crystal	symmetry	method	result
MnCoNiZn	F4̄3m	GGA-PBEsol	lowest Γ-point phonon frequency excluding acoustic modes (imaginary reported as negative) 218.0 1/cm
C₇H₆FNO₄	C2/c	r2SCAN+rVV10	ΔE_hull 161 meV per atom; cohesive energy 5.12 eV atom⁻¹; ρ_calc 1.70 g/cm3
NbC(100)/h-BN monolayer junction	-	r2SCAN+rVV10	unrelaxed W_sep 0.411 J/m^2; interlayer distance 3.381 Å; contact work function 3.675 eV; E_vac(with sheet) − E_vac(without sheet) -0.473 eV
Mg₂(O₂)F₅	Cmmm	r²SCAN	number of electrons in occupied 2p states per O atom 3.4; VBM-referenced center of mass of the occupied O 2p partial DOS -6.66 eV; number of electrons in occupied 2p states per F atom 5.8; VBM-referenced center of mass of the occupied F 2p partial DOS -1.50 eV
VMo₂Si₆	Immm	OFR2	ρ_calc 5.81 g/cm3; Fermi-level density of states 0.32 per eV per atom
Cr₂GeS₄	Fd3̄m	r²SCAN	absorptive part of the interband relative permittivity at 3 eV 8.1; absorptive part of the interband relative permittivity at 5 eV 9.2
NiCoFeO₄	Imma	r2SCAN+U	shear modulus 79.9 GPa; Young's modulus (Y) 212 GPa; Poisson coefficient 0.32; ρ_calc 5.73 g/cm3; K 200 GPa; Ranganathan–Ostoja-Starzewski anisotropy index 0.30
Sr2(C2HO4)2(C2O4)·2H2O	P21/c	r2SCAN+rVV10	EFG V_zz (Sr) -3.59 ×10²¹ V/m²; asymmetry parameter η of the Sr EFG tensor 0.96; Sr quadrupolar coupling magnitude 26.5 MHz; highest NQR transition frequency for Sr 4.06 MHz
Sn₃Se₄	C2/m	r2SCAN+rVV10	ρ_calc 5.89 g/cm3; E_compound − E_competing phases 45 meV per atom; cohesive energy 3.42 eV atom⁻¹; Fermi-level density of states 0.35 per eV per atom
3R-CuAlO₂	-	HSE	theoretical energy gap 3.5 eV
PdCu₆Zn₂	C2/m	r²SCAN	CIE L* 86; CIE a* 5; CIELAB b* 12; chroma C* 13
Hf₂Zn₃Al	P6₃/mmc	r²SCAN	Drude plasma frequency 3.91 eV; root-mean-square Fermi velocity 4.40 ×10⁵ m/s; resistivity–mean free path product (ρλ) 15.0 ×10⁻¹⁶ Ω m²; ħω_p,min 3.91 eV; maximum Drude plasma frequency 3.92 eV; electrical resistivity times electron mean free path (ρ·λ) for transport along the best axis 14.6 ×10⁻¹⁶ Ω m²
Fe₂Pd₃Zn	P4/mmm	r2SCAN+SOC	magnetization M 1.2 μ_B/atom
Cs₄RbReO₆	C2/m	r2SCAN shifted to the HSE06 gap	refractive index in the long-wavelength limit 1.98; optical dielectric constant 3.90; RI at 589 nm 2.05; birefringence Δn at long wavelengths 0.026; birefringence at a wavelength of 589 nm 0.031; V-number 16
Al4SbAs3	P-43m	r2SCAN and r2SCAN+rVV10	highest LO frequency of the IR-active modes 381 1/cm
C₇H₃Cl₂N	C2/m	HSE	theoretical smallest direct band-gap energy E_g,dir 4.27 eV; theoretical band gap in the presence of spin-orbit coupling 4.12 eV